Calculated properties

amorphous Fe$_{0.78}$Hf$_{0.08}$B$_{0.14}$
functional: r2SCAN meta-GGA
remark: a learned potential made the glass
vibrational entropy (300 K): 3.26 k_B per atom
ZPVE: 44.2 meV per atom

monoclinic Ti$_{5}$RbSe$_{8}$ in C2/m, No. 12
functional: r2SCAN meta-GGA
E$_{hull}$: 0.0 meV per atom
atomization energy per atom: 4.59 eV per atom
density of states at the Fermi level: 0.40 per eV per atom
unrenormalised electronic heat capacity coefficient: 13.3 mJ/(mol K²)
ρ$_{calc}$: 5.11 g/cc